First-principles data

hexagonal Co4PtNi in P6/mmm, no. 191 was studied in PBEsol+DMFT, where its electronic heat capacity coefficient equals 161.52 mJ/(mol K²). Within r2SCAN, Sr12Sn4N3 in P4/mmm is found to have an energy above the convex hull of 38 meV atom⁻¹, an energy of cohesion of 3.33 eV/atom, a density of states at the Fermi energy of 0.56 per eV per atom, an unrenormalized Sommerfeld coefficient γ0 of 24.9 mJ/(mol K²), a volumetric mass density of 4.47 g cm⁻³ and a formation enthalpy with spin-orbit coupling of -0.754 eV/atom. Within r2SCAN, monoclinic Ca6Au3Ge5 in Cm, no. 8 is found to have an energy above the convex hull of 6 meV atom⁻¹, an energy of cohesion of 3.79 eV/atom, a density of states at the Fermi energy of 0.36 per eV per atom, an unrenormalized Sommerfeld coefficient γ0 of 12.0 mJ/(mol K²), a volumetric mass density of 6.05 g cm⁻³ and a formation enthalpy with spin-orbit coupling of -0.788 eV/atom. Within r2SCAN, rhombohedral HfCu8In3 in R3m, no. 160 is found to have an energy above the convex hull of 0.0 meV atom⁻¹, an energy of cohesion of 3.84 eV/atom, a density of states at the Fermi energy of 0.24 per eV per atom, an unrenormalized Sommerfeld coefficient γ0 of 6.7 mJ/(mol K²), a volumetric mass density of 9.84 g cm⁻³ and a formation enthalpy with spin-orbit coupling of -0.111 eV/atom. cubic IrRhZnAl in F-43m, no. 216 was studied in PBEsol+DMFT, where its electronic heat capacity coefficient equals 2.464 mJ/(mol K²). Within r2SCAN, V3Ni20B6 in Fm-3m is found to have an energy above the convex hull of 0.0 meV atom⁻¹, an energy of cohesion of 5.28 eV/atom, a density of states at the Fermi energy of 0.72 per eV per atom, an unrenormalized Sommerfeld coefficient γ0 of 49.3 mJ/(mol K²) and a volumetric mass density of 8.31 g cm⁻³. orthorhombic Ca5Ge2P in Pbam, no. 55 was studied in r2SCAN, where its energy above the convex hull equals 63 meV atom⁻¹, its energy of cohesion equals 3.55 eV/atom, its density of states at the Fermi energy equals 0.14 per eV per atom, its unrenormalized Sommerfeld coefficient γ0 equals 2.64 mJ/(mol K²) and its volumetric mass density equals 2.80 g cm⁻³. monoclinic ZrVSe4 in C2/m, no. 12 was studied in PBEsol+DMFT, where its electronic heat capacity coefficient equals 27.708 mJ/(mol K²).